Computed values

Pd2Ni2ZrHf2As4 [Pm] was studied in DFT-r2SCAN, where its nearest neighbours (Ni–As) equals 2.37 Å, its nearest neighbours (Pd–As) equals 2.48 Å, its nearest neighbours (Hf–As) equals 2.59 Å and its nearest neighbours (Zr–As) equals 2.72 Å.
Within DFT-r2SCAN, La4HfN5 [I4] is found to have a nearest neighbours (Hf–N) of 2.04 Å and a nearest neighbours (La–N) of 2.50 Å.
Within r²SCAN+rVV10, Y8Sb4AsSe3 [R-3m] is found to have a nearest neighbours (Y–As) of 2.91 Å, a nearest neighbours (Y–Se) of 2.95 Å and a nearest neighbours (Y–Sb) of 3.02 Å.
Within r²SCAN+rVV10, Sc4CI2Br3 [C2/m] is found to have a nearest neighbours (Sc–C) of 2.20 Å, a nearest neighbours (Sc–Br) of 2.69 Å and a nearest neighbours (Sc–I) of 2.89 Å.
AlPt2SrSi [P4/nmm] was studied in DFT-r2SCAN, where its nearest neighbours (Pt–Si) equals 2.48 Å, its nearest neighbours (Pt–Al) equals 2.57 Å and its nearest neighbours (Sr–Pt) equals 3.26 Å.
Y3CSe2 [Immm] was studied in DFT-r2SCAN, where its nearest neighbours (Y–C) equals 2.51 Å and its nearest neighbours (Y–Se) equals 2.83 Å.
Within r²SCAN+U, Tl3Mo10O30 [C2/m] is found to have a nearest neighbours (Mo–O) of 1.68 Å and a nearest neighbours (Tl–O) of 2.64 Å.
Within DFT-r2SCAN, URh2Na2S6 [C2/m] is found to have a nearest neighbours (Rh–S) of 2.40 Å, a nearest neighbours (U–S) of 2.66 Å and a nearest neighbours (Na–S) of 2.80 Å.
Within DFT-r2SCAN, CoCaRbH6 [F-43m] is found to have a nearest neighbours (Co–H) of 1.55 Å, a nearest neighbours (Ca–H) of 2.68 Å and a nearest neighbours (Rb–H) of 2.68 Å.
Within r²SCAN+rVV10, Li2CsP [R-3m] is found to have a nearest neighbours (Li–P) of 2.52 Å and a nearest neighbours (Cs–Li) of 3.30 Å.
Within DFT-r2SCAN, IrMg4Ge [C2/c] is found to have a nearest neighbours (Mg–Ir) of 2.62 Å and a nearest neighbours (Mg–Ge) of 2.74 Å.
Within DFT-r2SCAN, InAu5Si [P4/mmm] is found to have a nearest neighbours (Au–Si) of 2.58 Å, a nearest neighbours (Au–Au) of 2.87 Å and a nearest neighbours (Au–In) of 2.95 Å.
Hg2CdO6S [P-1] was studied in DFT-r2SCAN, where its nearest neighbours (S–O) equals 1.47 Å, its nearest neighbours (Hg–O) equals 2.00 Å and its nearest neighbours (Cd–O) equals 2.25 Å.
Within DFT-r2SCAN, Ga4InIrLa [P4/mmm] is found to have a nearest neighbours (Ga–Ga) of 2.59 Å, a nearest neighbours (Ir–Ga) of 2.60 Å, a nearest neighbours (In–Ga) of 3.16 Å and a nearest neighbours (La–Ga) of 3.16 Å.
LaCsTe2 [R-3m] was studied in r²SCAN+rVV10, where its nearest neighbours (La–Te) equals 3.25 Å and its nearest neighbours (Cs–Te) equals 3.82 Å.
SnCuF6 [P-1] was studied in DFT-r2SCAN, where its nearest neighbours (Cu–F) equals 1.93 Å and its nearest neighbours (Sn–F) equals 1.94 Å.